DFT results

r2SCAN+U run on monoclinic MgFeO2 [C2/m, #12] finished: conventional cell volume = 78.64 Å³, number of formula units Z = 2
MACE-MPA-0 (machine-learned potential) run on MnCo2 [P-3m1] finished: volume of the conventional unit cell (Z = 1) = 32.75 Å³, volume per atom = 10.92 Å³
PBEsol run on hexagonal LaRu3As2 [P6/mmm, #191] finished: unit cell volume (6 atoms) = 102.6 Å³, volume per atom = 17.10 Å³
PBEsol run on monoclinic AlGaPBi [Cc, #9] finished: cell volume V = 404.1 Å³, number of formula units Z = 4
r2SCAN run on rhombohedral Rh3S8 [R-3, #148] (remark: doubtful) finished: unit cell volume (hexagonal axes, Z = 3) = 550.7 Å³
rev-vdW-DF2 run on rhombohedral AlSe [R-3m, #166] finished: unit cell volume (hexagonal axes) = 303.8 Å³, number of formula units Z = 6
r2SCAN run on orthorhombic K2CuSb [Cmcm, #63] finished: unit cell volume (16 atoms) = 519.9 Å³
r2SCAN run on Cu6InGe [P4/mmm] finished: cell volume V = 104.6 Å³, number of atoms in the cell = 8